Formula, Symmetry, Functional, Result
GaSrAsO, "P6_3mc, no. 186", r²SCAN, electron mass (in the ab plane) 0.095 m_e; electron mass (along c) 1.3 m_e
PdBrCl3, "P1, no. 1", r²SCAN+rVV10, electron mass (at 11° from [10−1]) 4.1 m_e; electron mass (at 23° from a) 8.6 m_e; electron mass (at 10° from the normal to the ac plane) 12 m_e
Cs4H2S, "I-42d, no. 122", r²SCAN+rVV10, electron mass (in the ab plane) 1.4 m_e; electron mass (along c) 0.52 m_e
RhScO3, "P2_1/c, no. 14", r²SCAN, electron mass (normal to the ab plane) 3.0 m_e; electron mass (along b) 7.5 m_e; electron mass (along a) 11 m_e
C13H14BrNO2S2, "P-1, no. 2", r²SCAN+rVV10, electron mass (at 3° from b) 2.1 m_e; electron mass (at 3° from the normal to the bc plane) 5.1 m_e; electron mass (at 2° from the normal to the ab plane) 8.0 m_e
ScCuGeSe3, "Cmcm, no. 63", r²SCAN, electron mass (along b) 0.27 m_e; electron mass (along a) 0.44 m_e; electron mass (along c) 0.95 m_e
Rb2VCl6, Immm, r²SCAN+U+rVV10, electron mass (along a) 1.4 m_e; electron mass (along b) 2.7 m_e; electron mass (along c) 10 m_e
Ga2PbI6, "R3, no. 146", r²SCAN+rVV10, electron mass (in the ab plane) 0.69 m_e; electron mass (along c) 6.3 m_e
Te2SeO7, "Pmn2_1, no. 31", r²SCAN+rVV10, electron mass (along a) 0.86 m_e; electron mass (along c) 2.0 m_e; electron mass (along b) 2.0 m_e
Li5NaBr6, "C2/m, no. 12", r²SCAN, electron mass (at 10° from c) 0.37 m_e; electron mass (across that direction) 0.36 m_e
Y2TbNa3Te6, "C2/m, no. 12", r²SCAN+rVV10, electron mass (along b) 0.41 m_e; electron mass (along a) 0.41 m_e; electron mass (normal to the ab plane) 0.63 m_e
C9H7AgBF4N7, P21/m, r²SCAN+rVV10, electron mass (at 7° from a) 2.3 m_e; electron mass (at 7° from the normal to the ab plane) 4.7 m_e; electron mass (along b) 23 m_e
UNiPbO6, "P312, no. 149", r²SCAN+U, electron mass (in the ab plane) 2.8 m_e; electron mass (along c) 1.1 m_e
MnBaS3, "P6_3/mmc, no. 194", r²SCAN, electron mass (in the ab plane) 0.97 m_e; electron mass (along c) 0.48 m_e
Ac2LaCs3S6, "C2/m, no. 12", r²SCAN+rVV10, electron mass (along b) 0.54 m_e; electron mass (at 7° from a) 0.55 m_e; electron mass (at 7° from the normal to the ab plane) 0.59 m_e
cotunnite-type MnF2, -, r²SCAN+U, electron mass (along a) 0.47 m_e; electron mass (along b) 0.48 m_e; electron mass (along c) 0.49 m_e